| Formula | Symmetry | Theory | Remark | Result | experiment |
|---|---|---|---|---|---|
| CaHgP2Sr | Cmc21, No. 36 | r2SCAN+rVV10 | - | energy above hull 0.0 meV/atom; cohesive energy 3.43 eV/atom; density 5.30 g/cm³; formation energy with spin-orbit coupling -1.053 eV/atom | - |
| LuNa9S12Si4 | C2, No. 5 | r2SCAN | - | energy above hull 0.0 meV/atom; cohesive energy 3.96 eV/atom; density 2.65 g/cm³ | - |
| CuFO3V | P-1, No. 2 | r2SCAN | - | energy above hull 0.0 meV/atom; cohesive energy 5.05 eV/atom; density 4.61 g/cm³ | - |
| Lu5Tc2O12 | C2/m | r2SCAN | - | energy above hull 0.0 meV/atom; cohesive energy 6.74 eV/atom; density 8.88 g/cm³ | - |
| KLiCuBr4 | P-1 | r2SCAN+rVV10 | - | energy above hull 51 meV/atom; cohesive energy 2.99 eV/atom; density 3.52 g/cm³ | - |
| LiO6PtY2 | P21/c, No. 14 | r2SCAN | - | energy above hull 29 meV/atom; cohesive energy 5.75 eV/atom; density 7.00 g/cm³; formation energy with spin-orbit coupling -2.508 eV/atom | - |
| CsCeCdSe3 | Cmcm | r2SCAN+rVV10 | - | energy above hull 0.0 meV/atom; cohesive energy 4.04 eV/atom; density 5.24 g/cm³ | density = 5.233 g/cm³ (orthorhombic, 153 K, calculated from X-ray cell) |
| C34H20CaO8 | P-1 | r2SCAN+rVV10 | - | energy above hull 184 meV/atom; cohesive energy 5.62 eV/atom; density 1.22 g/cm³ | - |
| O8ReSm3 | P21/c, No. 14 | r2SCAN | 4f levels left out | energy above hull 0.0 meV/atom; density 8.27 g/cm³; formation energy with spin-orbit coupling -3.079 eV/atom | - |
| As2O6SnTl2 | P-3m1, No. 164 | r2SCAN+rVV10 | - | energy above hull 17 meV/atom; cohesive energy 4.22 eV/atom; density 7.04 g/cm³; formation energy with spin-orbit coupling -1.335 eV/atom | - |
| Cl4HMn | C2/c, No. 15 | r2SCAN+U+rVV10 | - | energy above hull 63 meV/atom; density 2.28 g/cm³ | - |
| In2LiPaSe4 | P2/m, No. 10 | r2SCAN+rVV10 | - | energy above hull 94 meV/atom; cohesive energy 4.11 eV/atom; density 6.09 g/cm³; formation energy with spin-orbit coupling -1.040 eV/atom | - |
| Cl7GaPb3 | C2/m, No. 12 | r2SCAN+rVV10 | - | energy above hull 121 meV/atom; cohesive energy 3.21 eV/atom; density 4.96 g/cm³; formation energy with spin-orbit coupling -1.162 eV/atom | - |
| MnO6P2 | C2/c, No. 15 | r2SCAN+U | - | energy above hull 0.0 meV/atom; density 3.09 g/cm³ | MnO6P2 (amorphous): density = 2.92 g/cm³ (melt-quenched glass) |
| Cr4S3Se3 | R3, No. 146 | r2SCAN | - | energy above hull 11 meV/atom; cohesive energy 3.97 eV/atom; density 4.81 g/cm³ | - |
| C28H28CuN2O8 | P-1, No. 2 | r2SCAN+rVV10 | - | energy above hull 183 meV/atom; cohesive energy 5.02 eV/atom; density 1.58 g/cm³ | - |
| Y6OsO12 | R-3 | r2SCAN | - | energy above hull 0.0 meV/atom; cohesive energy 6.85 eV/atom; density 5.94 g/cm³; formation energy with spin-orbit coupling -3.335 eV/atom | - |
| GeHSe | Immm, No. 71 | r2SCAN+rVV10 | - | energy above hull 102 meV/atom; cohesive energy 3.09 eV/atom; density 4.01 g/cm³ | - |
| AcN5Pa2Zn | I4/mcm, No. 140 | r2SCAN | - | energy above hull 0.0 meV/atom; cohesive energy 6.12 eV/atom; density 10.78 g/cm³; formation energy with spin-orbit coupling -1.500 eV/atom | - |
| I8In2Ru | C2/m, No. 12 | r2SCAN+rVV10 | - | energy above hull 48 meV/atom; cohesive energy 2.58 eV/atom; density 5.21 g/cm³; formation energy with spin-orbit coupling -0.422 eV/atom | - |
| TlBi2O4Br | P4/mmm | r2SCAN | - | energy above hull 0.0 meV/atom; cohesive energy 3.55 eV/atom; density 9.08 g/cm³; formation energy with spin-orbit coupling -1.014 eV/atom | - |
| C12H8F2OS | P-1 | r2SCAN+rVV10 | - | energy above hull 290 meV/atom; cohesive energy 5.14 eV/atom; density 1.67 g/cm³ | - |
| C16H10BrNO4 | P-1, No. 2 | r2SCAN+rVV10 | - | energy above hull 417 meV/atom; cohesive energy 5.20 eV/atom; density 1.80 g/cm³ | - |
| AsMoO6Sr | P312, No. 149 | r2SCAN+U | - | energy above hull 72 meV/atom; density 4.88 g/cm³ | - |